Computed values

We ran r2SCAN on the point defect C_O in a-SrTiO3 (mean over sites) (remark: the same calculation in HSE06 failed its lab check; a learned potential made the glass) and found that its E(+/2−) - E_VBM is 2.61 eV.
When MnRhAs2 (space group Pmn21) is calculated with r2SCAN + spin-orbit coupling, the μ₀M_spin is 0.62 T.
We ran HSE06 on GaO12Tc3 (space group R3c, no. 161) and found that its calculated smallest direct band-gap energy Eg,dir is 4.78 eV and its calculated electronic band gap Eg with SOC included is 4.77 eV.
We ran r2SCAN on ordered Zr0.5Ti0.5O2 (space group P1, no. 1) (remark: signs depend on the cell's orientation) and found that its piezoelectric stress constant (e11) is -0.02 C/m², its piezoelectric stress constant (e12) is -0.20 C/m², its piezoelectric stress constant (e13) is -0.12 C/m², its piezoelectric stress constant (e14) is 0.27 C/m², its piezoelectric stress constant (e15) is 0.52 C/m² and its piezoelectric stress constant (e16) is -0.70 C/m².
When the point defect Fe_Ir in D019 Ir3W (1 in 18) is calculated with r2SCAN+rVV10, the substitution energy is 0.44 eV.
We ran r2SCAN with HSE06 band edges on the point defect H_i in ordered In0.25Al0.75P (space group P-43m, no. 215) and found that its E(+/−) - E_VBM is 1.38 eV and its E_CBM - E(+/−) is 1.02 eV.
We ran HSE06 + spin-orbit coupling on holes in MgAl2S4 (space group R-3m) and found that its maximum S²σ/τ at room temperature is 10 ×10¹⁰ W/(m K² s), its maximum S²σ/τ at 600 K is 23 ×10¹⁰ W/(m K² s) and its maximum S²σ/τ at 900 K is 36 ×10¹⁰ W/(m K² s).
We ran r2SCAN on As4Hf2NiPd3Zr (space group Pm, no. 6) and found that its electronic density of states at the Fermi level N(EF) is 0.088 per eV per atom.
We ran r2SCAN on AgCuZn2 (space group P4/mmm, no. 123) and found that its Cu–Zn nearest-neighbor distance is 2.52 Å and its Ag–Zn nearest-neighbor distance is 2.75 Å.
When VW2 (space group I4/mmm, no. 139) is calculated with r2SCAN, the main component Vzz of the EFG tensor at V is 0.28 ×10²¹ V/m², the asymmetry parameter η of the V EFG tensor is 0.00, the V quadrupolar coupling magnitude is 0.356 MHz, the highest NQR transition frequency for V is 0.076 MHz, the main component Vzz of the EFG tensor at W is -1.12 ×10²¹ V/m² and the asymmetry parameter η of the W EFG tensor is 0.00.
We ran r2SCAN+rVV10 on I2PPa2 (space group P-3m1, no. 164) and found that its real part of the dielectric constant at a wavelength of 633 nm is 4.2 and its imaginary dielectric function ε2(633 nm) is 6.0.
We ran r2SCAN on CuF5Fr (space group Immm, no. 71) and found that its main component Vzz of the EFG tensor at Fr is 22.3 ×10²¹ V/m², its asymmetry parameter η of the Fr EFG tensor is 0.21, its main component Vzz of the EFG tensor at Cu is -4.97 ×10²¹ V/m², its asymmetry parameter η of the Cu EFG tensor is 0.02, its Cu quadrupolar coupling magnitude is 26.4 MHz and its highest NQR transition frequency for Cu is 13.2 MHz.
When Bi2Ti5Zn (space group I4/mcm, no. 140) is calculated with r2SCAN, the Ti 3d PDOS at EF (states/eV/Ti atom) is 0.88, the Zn 3d PDOS at EF (states/eV/Zn atom) is 0.021, the Bi 6s PDOS at EF (states/eV/Bi atom) is 0.006 and the Bi 6p PDOS at EF (states/eV/Bi atom) is 0.053.
When TaV5Rh2 (space group P-4m2) (+2% biaxial strain in the (001) plane, other dimensions held) is calculated with HSE06 (remark: doubtful: the average over energy may be far from the value at the Fermi level itself, and can even change the other way), the DOS near EF (about ±0.2 eV) is 0.309 states/eV per atom.
When ordered Mg0.5Zn0.5PbBr4 (space group C2/m, no. 12) is calculated with OFR2 (remark: doubtful: it includes the strain energy of another functional's geometry), the E_form is -1.24 eV per atom.
When the (001) surface plane of S3Sb2 (space group C2/m, no. 12) (terminated by S over Sb) is calculated with r2SCAN+rVV10, the mean in-plane tensile surface stress is 0.1 N/m.
When Ba3FeO7Sb (space group I4mm, no. 107) (at 300 K) is calculated with r2SCAN+U, the cutoff frequency for 50% of the phonon heat transport in 100 nm grains is 77 cm-1 and the cutoff frequency for 90% of the phonon heat transport in 100 nm grains is 300 cm-1.
We ran r2SCAN+rVV10 on C6H8O2 (space group C2/m, no. 12) and found that its conduction-band effective mass is 1.10 m_e.
We ran r2SCAN on GeRh5Sn2 (space group Pbam, no. 55) and found that its real part of the dielectric constant at a wavelength of 633 nm is -3.6 and its imaginary dielectric function ε2(633 nm) is 25.
When Ir3La4 (space group I-43d, no. 220) is calculated with r2SCAN, the elastic stiffness C11 is 114 GPa, the elastic stiffness C12 is 52.3 GPa and the elastic stiffness C44 is 14.2 GPa.
When the point defect v_Mo (q = 0) in γ-CMo (space group P-6m2, no. 187) (Mo-rich) is calculated with r2SCAN, the formation energy is 6.00 eV.
When AgAlIn4Te8 (space group P-42m, no. 111) is calculated with r2SCAN+rVV10, the conduction-band effective mass is 0.18 m_e.
When Y2PtSi (space group Amm2) is calculated with PBEsol, the frequency of the lowest Γ-point optical mode (negative values denote imaginary frequencies) is 102.3 cm-1, the electron-phonon mass enhancement parameter λ is 0.406 and the electronic mean free path at room temperature is 4.351 nm.
When a-Si22.7B18.6O29.3N29.3 is calculated with r2SCAN+rVV10 (remark: a learned potential made the glass; the cells have voids), the speed of sound (longitudinal) is 7.87 km/s and the transverse speed of sound is 4.56 km/s.
When NZnZr6 (space group P-1, no. 2) is calculated with r2SCAN, the optical reflectivity R at 450 nm is 54 %, the optical reflectivity R at 550 nm is 55 %, the optical reflectivity R at 633 nm is 56 % and the optical reflectivity R at 650 nm is 56 %.
We ran PET-OMAD-S (machine-learned potential) on CCuS2V2 (space group P3m1, no. 156) (remark: without LO-TO splitting) and found that its highest-frequency Γ mode without LO–TO splitting is 642 cm-1.
When the PtCoO2(01-12) [R-3m]/titanium(10-10) [P6_3/mmc] interface is calculated with r2SCAN+rVV10, the work of separation W_sep is 4.68 J m-2, the shortest nearest-neighbor distance across the interface is 1.97 Å and the ΔΦ (PtCoO2 relative to Ti) is 1.11 eV.
We ran r2SCAN with HSE06 band edges on the point defect Cr_Ga in ordered Ga1.75Al0.25O3 (space group P-1, no. 2) (site 2i at 0.09 0.09 0.7) and found that its number of unpaired electrons in the +3 charge state is 0.00, its number of unpaired electrons in the +2 charge state is 1, its number of unpaired electrons in the +1 charge state is 2 and its number of unpaired electrons in the 0 charge state is 3.
We ran r2SCAN+rVV10 with HSE06 band edges on the point defect Ho_Cd in ordered Cd0.5Zn0.5Te (space group R3m, no. 160) (in the growth that favours it most) and found that its formation energy at the VBM for charge state +1 is 0.33 eV, its formation energy at the VBM for charge state 0 is 2.00 eV and its formation energy at the VBM for charge state -1 is 3.80 eV.
We ran r2SCAN+U+rVV10 on CrI4K2 (space group I4/mmm, no. 139) and found that its spin polarization of the current is 100 %.
We ran r2SCAN on YCuOS (space group Pmmn) and found that its Y–O nearest-neighbor distance is 2.21 Å and its Cu–S nearest-neighbor distance is 2.37 Å.
We ran r2SCAN on a vacancy of Ge next to a vacancy of O in alpha-quartz GeO2 (space group P3121) (remark: v_Ge–v_O can rearrange into a lower defect) and found that its metastable E(−/2−) - E_VBM is 2.72 eV.